r2SCAN+rVV10 with HSE06 band edges gives a chlorine vacancy defect in ScOCl in Pmmn, orthorhombic (remark: further charges may be stable) a number of unpaired electrons (q = +1) of 0.00 and a number of unpaired electrons (q = 0) of 1.
r2SCAN with HSE06 band edges gives a substitutional beryllium impurity at the boron site in huntite-type HoAl3(BO3)4 (site 9e at 0.44 0 0.5) (remark: further charges may be stable) a number of unpaired electrons (q = 0) of 1 and a number of unpaired electrons (q = -1) of 0.00.
r2SCAN with HSE06 band edges predicts that F on O's site in Rb2Li14Pb3O14 in Immm (site 8m at 0.29 0 0.25) (remark: further charges may be stable) has a number of unpaired electrons (q = +1) of 0.00 and a number of unpaired electrons (q = 0) of 1.
r2SCAN+rVV10 with HSE06 band edges predicts that a substitutional carbon impurity at the phosphorus site in SrCaP2 in P-62m, hexagonal (site 4h at 1/3 2/3 0.31) has a number of unpaired electrons (q = +1) of 2, a number of unpaired electrons (q = 0) of 1 and a number of unpaired electrons (q = -1) of 0.00.
r2SCAN+rVV10 with HSE06 band edges gives a substitutional oxygen impurity at the arsenic site in BeCdSn2As4 in I-4, tetragonal a number of unpaired electrons (q = +1) of 0.00, a number of unpaired electrons (q = 0) of 1 and a number of unpaired electrons (q = -1) of 0.00.